Simulation summary

CsBiO2 (space group C2/c), at 300 K; DFT-r2SCAN; force from third-order IFCs as % of that from second-order IFCs at classical thermal displacements: 21; percentage of the inverse lifetime of heat-carrying phonons due to four-phonon collisions: 16; percentage contribution of tunneling to thermal conductivity: 10